DFT results

[r2SCAN meta-GGA] Ga2SbP (I-42d, tetragonal): total magnetic moment = 0.00 μB per formula unit
[r2SCAN meta-GGA] KBaAgSnTe4 (I222): total magnetic moment = 0.00 μB per formula unit
[r2SCAN meta-GGA] CdTbCsTe3 (Cmcm, orthorhombic) (remark: 4f moments left out): total magnetic moment = 0.00 μB per formula unit
[r2SCAN+rVV10] DyHCl2 (P2_1/m, monoclinic) (remark: 4f moments left out): total magnetic moment = 0.00 μB per formula unit
[HSE12s] Ni8Co3Fe (P-31m, trigonal): total magnetic moment = 17.24 μB per formula unit
[ωB97X] CrCs2OBr5 (I4mm, tetragonal) (remark: another spin order may be lower): total magnetic moment = 1.00 μB per formula unit
[r2SCAN meta-GGA] Co6VNb (R3m, rhombohedral): total magnetic moment = 4.11 μB per formula unit
[r2SCAN+rVV10] In3Se4 (R-3m, rhombohedral): total magnetic moment = 0.00 μB per formula unit
[r2SCAN meta-GGA] MoTa2SnSe3S3 (P-1, triclinic): total magnetic moment = 0.00 μB per formula unit
[r2SCAN meta-GGA] Al5Fe4 (I4/mmm, tetragonal): total magnetic moment = 8.44 μB per formula unit
[r2SCAN+U] BaCoRhO6 (P1): total magnetic moment = 0.00 μB per formula unit
[r2SCAN meta-GGA] orthorhombic perovskite SnCdO3: total magnetic moment = 0.00 μB per formula unit